Simulation summary

CdAl3Sb5 in P21; r2SCAN+rVV10; magnetic moment: 0.00 μB/formula unit
Ni₃Pt₂Co₄Fe₅ in #99; PBE (remark: another spin order may be lower); net moment: 23.59 μB per formula unit